First-principles data

According to r2SCAN meta-GGA, copper(I) tetracyanoborate (P-43m) has a wavenumber ν̃ of the most intense IR line of 2286 cm-1, an intensity of the strongest IR band of 705 km/mol, an IR intensity summed over all modes of 1257 km/mol and a highest LO frequency of the IR-active modes of 2291 cm-1.

According to r2SCAN+rVV10 and r2SCAN, KSmTe2 (R-3m) has a wavenumber ν̃ of the most intense IR line of 114 cm-1, an intensity of the strongest IR band of 442 km/mol, an IR intensity summed over all modes of 697 km/mol and a highest LO frequency of the IR-active modes of 170 cm-1.

According to r2SCAN meta-GGA, Na2UTe2O10 (C2/m) has a wavenumber ν̃ of the most intense IR line of 434 cm-1, an intensity of the strongest IR band of 1820 km/mol, an IR intensity summed over all modes of 9688 km/mol and a highest LO frequency of the IR-active modes of 896 cm-1.

According to r2SCAN and PBEsol, Bi<sub>2</sub>ClGdO<sub>4</sub> (P4/mmm) has a wavenumber ν̃ of the most intense IR line of 272 cm-1, an intensity of the strongest IR band of 4317 km/mol, an IR intensity summed over all modes of 6905 km/mol and a highest LO frequency of the IR-active modes of 523 cm-1.